DFT results

At the MACE-MPA-0+D3(BJ) (machine-learned potential) level, cubic NaBaIn3P4 (P-43m, #215) shows a unit cell volume of 260.1 Å³ and a number of atoms in the cell of 9. At the PBEsol level, rhombohedral Ga2NP (R3m, #160) shows a unit cell volume (hexagonal axes) of 372.1 Å³ and a number of atoms in the cell of 24. At the rVV10 level, hexagonal AlTi4N3 (P63/mmc, #194) shows a unit cell volume of 184.5 Å³ and a number of atoms in the cell of 16. At the r²SCAN level, trigonal BaMg2Sb2 (P-3m1, #164) shows a unit cell volume (Z = 1) of 162.8 Å³. At the PBE+U level, La4Cu6MnS10 (P-1) shows a unit cell volume of 412.6 Å³ and a number of formula units Z of 1. At the r²SCAN level, Ca2Co12Si7 (P-6) shows a unit cell volume (Z = 1) of 260.4 Å³ and a volume per atom of 12.40 Å³. At the LDA level, HfRu2As2 (I4/mmm) shows a unit cell volume (Z = 2) of 157.8 Å³. According to HSE06, Ca2PdIrF8 (P-1) has a unit cell volume (Z = 1) of 180.8 Å³. At the MACE-MPA-0 (machine-learned potential) level, cubic Li2LaIn (Fm-3m, #225) shows a unit cell volume (16 atoms) of 354.6 Å³. At the PBEsol level, vacancy-ordered double perovskite cesium hexabromopalladate(IV) shows a unit cell volume of 1182 Å³ and a number of atoms in the cell of 36. At the HSE06 level, gupeiite (triiron silicide) shows a unit cell volume (Z = 4) of 196.2 Å³. According to r2SCAN+rVV10, rhombohedral FeSc7Br12 (R-3, #148) has a unit cell volume (hexagonal axes) of 1571 Å³ and a number of formula units Z of 3.